Formula, Symmetry, Functional, Result
Pb2AlNbO6, Pmm2, DFT-HSE06, cell volume V (10 atoms) 122.8 Å³
tetragonal CdSnO₂, No. 129, rev-vdW-DF2, cell volume V (8 atoms) 131.6 Å³
monoclinic MgV₂O₆, No. 12, DFT-HSE06, cell volume V 238.6 Å³; number of atoms in the cell 18
orthorhombic Sc₂Ti₁₁Mo₈Pt₃B₂₄, No. 47, DFT-PBEsol, cell volume V (48 atoms) 492.5 Å³
orthorhombic Co₃Fe₂Ni, No. 25, DFT-PBEsol, cell volume V (6 atoms) 64.13 Å³; volume per atom 10.69 Å³
BaCuBi, P-6m2, r²SCAN+SOC, cell volume V (Z = 1) 92.65 Å³; volume per atom 30.88 Å³
CdZn7S7Se, P3m1, DFT-r2SCAN, cell volume V 329.1 Å³; number of formula units Z 1
cubic Hf₄BP₃, No. 221, DFT-r2SCAN, cell volume V (Z = 1) 135.2 Å³; volume per atom 16.89 Å³